Computed values

| compound | space group | system | experiment | method | result |
|---|---|---|---|---|---|
| hexagonal LiAcSi | No. 194 | - | - | r²SCAN | Ac 6d PDOS per atom integrated over occupied states 2.1; Ac 6d-band center vs. EF (occupied states) -2.05 eV; Ac 5f PDOS per atom integrated over occupied states 0.3; Ac 5f-band center vs. EF (occupied states) -2.02 eV; Si 3p PDOS per atom integrated over occupied states 3.4; Si 3p-band center vs. EF (occupied states) -1.32 eV |
| chalcopyrite silver gallium ditelluride | - | - | band gap = 1.32 eV (chalcopyrite, 300 K) | HSE06 | computed energy band gap 1.25 eV |
| orthorhombic MgZnSb4 | No. 22 | - | - | r²SCAN | G-modulus 18 GPa; elastic modulus (E) 47 GPa |
| triclinic C10H28Co2N2O18 | No. 2 | - | - | HSE06 | computed smallest direct gap 4.95 eV |
| monoclinic NbCl4 (niobium(IV) chloride) | No. 12 | - | - | r2SCAN+rVV10 | effective mass of electrons 2.70 m₀ |
| cubic CaLa3P4 | No. 221 | - | - | r2SCAN+rVV10 | ε1 at 633 nm 4.4; imaginary part of the relative permittivity at 633 nm 5.0 |
| 4Hc-tantalum(IV) selenide | No. 186 | under +6.75% shear between [11-20] and [0001] | unstrained TaSe2 (2H, P63/mmc): band gap = 0 eV (a metal, no gap) | optB88-vdW | computed energy band gap 0.00 eV |
| (20-1) monoclinic Ba2VO(PO4)2 surface | No. 15 | top layer half a plane of Ba2O2, then OP, 2 O, VO, 2 O, OP, Ba2O2 and OP | - | r2SCAN+U | sphere-integrated magnetic moment of the topmost vanadium atoms 0.69 Bohr magnetons |
| hexagonal TaMnSi | No. 189 | - | - | r²SCAN | ρλ figure of merit along the worst transport axis 38.8 ×10⁻¹⁶ Ω m² |
| orthorhombic CsLiGd2O4 | No. 63 | - | - | r²SCAN | electron effective mass along the a axis 0.44 m₀; me*[010] 1.1 m₀; effective mass of electrons along the crystallographic c axis 1.6 m₀ |
| triclinic CoP4O12 | No. 2 | - | - | r2SCAN+U | electron effective mass me* at 21° to [111] 2.2 m₀; electron effective mass me* at 35° to [1−1−1] 15 m₀ |
| triclinic Ba5Mo2N7 | No. 2 | - | - | HSE06 | computed smallest direct gap 1.68 eV; computed energy gap including spin-orbit interaction 1.68 eV |